Computed values

| formula | symmetry | method | result |
|---|---|---|---|
| Ag₂NiY₈ | Cm | DFT (r2SCAN) | magnetisation 0.046 T; spin polarisation at Fermi level -2 % |
| Sr2CrTaO6 | Fm-3m | r²SCAN+U | magnetisation 0.00 T |